[r2SCAN] BaAuGa (Pnma): cell volume V (12 atoms) = 311.2 Å³
[optB88-vdW] InAlSbAs (Pmm2): unit cell volume = 120.1 Å³, number of formula units Z = 1
[optB86b-vdW] GaNb4S8 (F-43m): cell volume = 995.8 Å³, number of formula units Z = 4
[PET-MAD-S 1.6+D3(BJ) (machine-learned potential)] Ga2Te5 (I4/m): unit cell volume = 435.2 Å³, number of atoms in the cell = 14